Simulation summary

Calculations on MoPt2-type Pt2W with r²SCAN yield a cell volume V (Z = 2) of 90.99 Å³.

With r²SCAN, we obtain for ordered Sn0.25Ge0.75O2 (space group C2) a cell volume V of 367.4 Å³ and a number of atoms in the cell of 24.

With SevenNet-l3i5 (machine-learned potential), we obtain for MgGe4Se5 (space group C2/m) a cell volume V (Z = 2) of 455.0 Å³ and a volume per atom of 22.75 Å³.

With optB86b-vdW, we obtain for UAl3 (space group Pm-3m) a cell volume V of 77.32 Å³ and a number of formula units Z of 1.

With HSE, we obtain for Al2MnCr (space group P4/mmm) (remark: doubtful) a cell volume V (Z = 1) of 61.36 Å³.

With PET-OMAD-S (machine-learned potential), we obtain for Al2BP3 (space group P3m1) a cell volume V of 208.6 Å³ and a number of atoms in the cell of 12.

Calculations on SrC6 (space group P63/mmc) with r²SCAN yield a cell volume V (Z = 2) of 159.0 Å³.

With GFN1-xTB (tight binding), we obtain for Pd8Ge (space group I4/mmm) (remark: doubtful: it relaxed to a cell whose proportions differ from the given one's by over 8%) a cell volume V (Z = 2) of 276.8 Å³.